According to r2SCAN+U, a (310)-oriented surface of tetragonal Mg4VO5 (magnesium vanadium oxide) (No. 87) (outermost layer Mg4VO5, subsurface Mg4VO5) has an empty surface state depth below EC of 1.33 eV and a mean in-plane tensile surface stress of 3.2 N/m.
At the r²SCAN level, the delafossite LuAgO2(01-15) surface (outermost layer a half-occupied layer of Ag, subsurface O) shows an empty surface state depth below EC of 0.37 eV and a mean in-plane tensile surface stress of 0.5 N/m.
According to r²SCAN, the tetragonal KNaNdNbO5(100) surface (No. 129) (outermost layer 2 O, subsurface KNaNdNbO) (remark: 4f levels left out) has an empty surface state depth below EC of 0.42 eV and a mean in-plane tensile surface stress of -0.4 N/m.